DFT results

Zn2STe in P-4m2, ε_[001] = +0.8%, uniaxial / r²SCAN / energy relative to the unstrained cell: 0.210 meV/atom / uniaxial stress, positive in tension: 0.405 GPa
CsRbNaAlH6 in F-43m, +1% biaxial strain in the (001) plane, other dimensions held / LDA / energy relative to the unstrained cell: 0.651 meV/atom / mean in-plane stress, positive in tension: 0.727 GPa
monoclinic As2Te3, ε_[001] = -3%, uniaxial / r2SCAN+D3(BJ)+SOC / energy relative to the unstrained cell: 3.045 meV/atom / uniaxial stress, positive in tension: -1.115 GPa
Fe9Al8In4 in P1, +0.75% (100) biaxial strain / SevenNet-l3i5 (machine-learned potential) / energy relative to the unstrained cell: 0.878 meV/atom / mean in-plane stress, positive in tension: 1.235 GPa